PuLuO4 [#166]; r2SCAN; total magnetic moment: 3.0 μB/formula unit
LiAsO2 [#13]; r2SCAN; total magnetic moment: 0.00 μB/formula unit
NaBS2 [#122]; r2SCAN; total magnetic moment: 0.00 μB/formula unit
RuLaBa2O6 [#148]; PBE0 (remark: other calculations of this phase find no net moment); total magnetic moment: 3.0 μB/formula unit
Co3Ir2 [#12]; PBE; total magnetic moment: 5.45 μB/formula unit
BaGeTeO6 [#149]; r2SCAN; total magnetic moment: 0.00 μB/formula unit
Pd2ZrTe2 [I-42d]; r2SCAN+rVV10; total magnetic moment: 0.00 μB/formula unit
CsBrF4 [I4/mcm]; PBE; total magnetic moment: 0.00 μB/formula unit
Au2ScYGe2 [#156]; r2SCAN; total magnetic moment: 0.00 μB/formula unit
Zn3Rh4Ce [#166]; r2SCAN; total magnetic moment: 0.00 μB/formula unit
CuMn7O8 [#123]; LDA (remark: not the ground state); total magnetic moment: 33.37 μB/formula unit
Rh6CuNiAl4 [I4/mmm]; PBEsol (remark: another spin order may be lower); total magnetic moment: 1.72 μB/formula unit
Ni2Co5Si2Ge2 [#156]; PBEsol; total magnetic moment: 0.37 μB/formula unit
FeMgTe2 [#115]; r2SCAN (remark: not the ground state); total magnetic moment: 4.0 μB/formula unit
Ti3ScN4 [#12]; r2SCAN; total magnetic moment: 0.00 μB/formula unit
LiPd4Au4 [I4/mmm]; r2SCAN; total magnetic moment: 0.00 μB/formula unit